Simulation summary

Compound  Symmetry  Method  Hole Fröhlich coupling constant  Frohlich parameter (electron)
hexagonal dysprosium sesquioxide  -  r2SCAN  2.8  2.4
Al7BN8  Cm, monoclinic  r2SCAN  1.8  0.94
AgZn2AlS4  I-42m  r2SCAN  1.3  0.55
magnesium hafnate (MgHfO3)  R3c, rhombohedral  r2SCAN  5.0  2.3